Calculated properties

crystal	symmetry	theory	result
W$_{3}$S$_{4}$Se$_{2}$	Cm, no. 8	PBE+D3(BJ)	cell volume 328.3 Å³; number of formula units Z 2
Y$_{2}$Zr$_{2}$O$_{7}$	C2/m, no. 12	DFT-PBEsol	cell volume (Z = 2) 353.9 Å³
Y$_{3}$Al$_{2}$	P4$_{2}$/mnm, no. 136	DFT-r2SCAN	cell volume 520.5 Å³; number of formula units Z 4; volume per atom 26.02 Å³
NbCu	P4/mmm, no. 123	r²SCAN+SOC	cell volume (2 atoms) 29.56 Å³; volume per atom 14.78 Å³
Zr$_{2}$Ta$_{3}$Si$_{4}$	Pnma, no. 62	DFT-r2SCAN	cell volume 594.4 Å³; number of formula units Z 4
ScTiIrGa	P4mm, no. 99	LAK	cell volume 68.49 Å³; number of atoms in the cell 4
SnGe2Si5	R3m	r²SCAN+SOC	cell volume (hexagonal axes, 24 atoms) 538.0 Å³
NaLiS	P4/nmm, no. 129	HSE06+D3	cell volume (6 atoms) 95.88 Å³; volume per atom 15.98 Å³